Crystal	Space group	Theory	Remark	Result
a-Hf–Nb–O (19.1 at.% Hf, 12.2 at.% Nb and 68.7 at.% O)	-	r²SCAN+rVV10	a learned potential made the glass	harmonic specific heat at 100 K 0.137 J/g·K; harmonic specific heat at 150 K 0.206 J/g·K; harmonic specific heat at 200 K 0.259 J/g·K; harmonic specific heat at 250 K 0.300 J/g·K; harmonic specific heat at 300 K 0.330 J/g·K; harmonic specific heat at 400 K 0.369 J/g·K
BaAuGa	P2₁3, no. 198	DFT (r2SCAN)	-	elastic tensor component C11 68.9 GPa; elastic tensor component C12 43.6 GPa; elastic tensor component C44 21.0 GPa